First-principles data

Compound, Symmetry, Theory, Remark, Result
Ru2CuAg, Pmmm, PBEsol, -, volume of the unit cell (4 atoms) 55.41 Å³
pyrochlore Y₂Hf₂O₇, #227, SevenNet-l3i5 (machine-learned potential), -, volume of the unit cell 1166 Å³; number of atoms in the cell 88
Mn2AlTe4, Pnma, r2SCAN, -, volume of the unit cell 800.2 Å³; number of atoms in the cell 28
CoNi3Ge2, P4mm, PET-OMat-S (machine-learned potential), -, volume of the unit cell 73.90 Å³; number of atoms in the cell 6; volume per atom 12.32 Å³
RbMgAuS2, Cmme, vdW-DF-C09, -, volume of the unit cell (20 atoms) 489.7 Å³; volume per atom 24.49 Å³
Al1 Ge1 Y1, #189, PBEsol, -, volume of the unit cell 178.3 Å³; number of atoms in the cell 9
Mg1 S2 Se2 Zn3, #166, PBEsol, -, volume of the unit cell (hexagonal axes) 419.1 Å³; number of formula units Z 3; volume per atom 17.46 Å³
Pt1 Ti1, #166, LDA, -, volume of the unit cell (hexagonal axes) 89.77 Å³; number of formula units Z 3; volume per atom 14.96 Å³
Cs1 F9 O2 W2, #13, r2SCAN, -, volume of the unit cell (28 atoms) 471.5 Å³; volume per atom 16.84 Å³
YCrF6, Fm-3m, PET-OMat-S (machine-learned potential), -, volume of the unit cell 561.2 Å³; number of atoms in the cell 32; volume per atom 17.54 Å³
Au1 Co2 Cu1 Sn4, #164, PBEsol, -, volume of the unit cell (8 atoms) 144.8 Å³
YRuSn3, I4mm, mBEEF, -, volume of the unit cell 238.8 Å³; number of atoms in the cell 10
thortveitite-type Mg₂As₂O₇, #12, MACE-MPA-0+D3(BJ) (machine-learned potential), -, volume of the unit cell 265.7 Å³; number of atoms in the cell 22; volume per atom 12.08 Å³
BeCdSe2, I-42d, SOGGA, -, volume of the unit cell (Z = 4) 344.2 Å³; volume per atom 21.51 Å³
Co2 Ge2 Si1, #164, r2SCAN, -, volume of the unit cell 64.21 Å³; number of atoms in the cell 5
Cd1 I4 Ta1, #12, HSE06+D3(BJ), "doubtful: the cells may be in different spin or electronic states, so their differences needn't come from the stated change", volume of the unit cell 373.9 Å³; number of atoms in the cell 12
Mo1 P1 Rh1, #189, MACE-MPA-0 (machine-learned potential), -, volume of the unit cell 121.9 Å³; number of atoms in the cell 9
Rb3Ge3Br2ClI6, Cm, PBEsol, -, volume of the unit cell (Z = 2) 1105 Å³
Ge4 S3 Te1, #12, PET-OMAD-S (machine-learned potential), -, volume of the unit cell 330.9 Å³; number of formula units Z 2
C3 P1 V6, #146, GFN1-xTB (tight binding), -, volume of the unit cell (hexagonal axes) 325.2 Å³; number of formula units Z 3
Ag2 Ba6 Zn1, #69, r²SCAN+rVV10, -, volume of the unit cell (Z = 4) 1527 Å³
Br9 Cs3 Li2 Y1, #164, r²SCAN+rVV10, -, volume of the unit cell (15 atoms) 481.5 Å³
ordered Ga₀.₅Al₀.₅P, #160, PBE, -, volume of the unit cell (hexagonal axes) 251.3 Å³; number of atoms in the cell 12
GeSiO4, Cmmm, PW91, -, volume of the unit cell 106.8 Å³; number of atoms in the cell 12
H2 I2 O1 Pb2 S1, #8, rev-vdW-DF2, -, volume of the unit cell (Z = 2) 394.5 Å³
Ce3B2N4, Immm, r2SCAN, -, volume of the unit cell 233.1 Å³; number of atoms in the cell 18
Cd1 Ge1 K2 Se4, #121, PBEsol, -, volume of the unit cell (16 atoms) 426.6 Å³
O6 Sr1 V2, #62, r²SCAN+rVV10, -, volume of the unit cell 441.0 Å³; number of formula units Z 4; volume per atom 12.25 Å³
SrYCuS3, Cmcm, r2SCAN, -, volume of the unit cell (24 atoms) 523.0 Å³
pyrite-type PdS₂, -, PBEsol, -, volume of the unit cell 200.2 Å³; number of formula units Z 4
delta-Pd₂Al₃, #164, MEAM (force field), -, volume of the unit cell (5 atoms) 74.20 Å³
Cs1 P1 Se3 Te1, #12, r²SCAN+rVV10, -, volume of the unit cell 764.6 Å³; number of atoms in the cell 24